When NbV4Ir5 [P4/mmm] is calculated with r2SCAN, the conventional cell volume (10 atoms) is 141.5 Å³ and the volume per atom is 14.15 Å³.
We ran r2SCAN on BaWO3 [Pm-3m] and found that its conventional cell volume (5 atoms) is 66.42 Å³.
When V2RhPt5 [Amm2] is calculated with r2SCAN, the conventional cell volume (Z = 2) is 232.0 Å³.
We ran r2SCAN on NaNbTe₂ [P6₃/mmc, no. 194] and found that its conventional cell volume (Z = 2) is 203.8 Å³.